Calculated properties

At the r2SCAN+U level, Ni3Mo2O8(SeO3) [P-1] shows an energy above the ground-state hull of 0.0 meV/atom and a crystallographic density Dx of 5.16 g/cm3.

According to DFT (r2SCAN), Ag5Au2Zn4 intermetallic [C2/m] has a 400–700 nm absorption cross section per volume of a sphere in water in the small-particle limit of 21 μm²/μm³ and a 700–1350 nm absorption cross section per volume of a sphere in water in the small-particle limit of 1.3 μm²/μm³.

According to DFT (r2SCAN), huntite-type CeSc3(BO3)4 has a thermal-conductivity-weighted median phonon mean free path at room temperature from r2SCAN BTE calculations of 3.6 nm and a four-phonon scattering rate of heat-carrying phonons normalized to their total rate at room temperature (Boltzmann equation, r2SCAN functional) of 22.5 %.

According to hybrid DFT (HSE06), Pb3CdTe4 [P-43m] has a calculated electronic band gap of 0.7 eV.